the study of adsorption in HSE06+D4 (starting from r²SCAN's structures) run on Ba3W2O9 [R-3c], (01-12) surface finished: OH adsorption energy (HSE06+D4) = 2.02 eV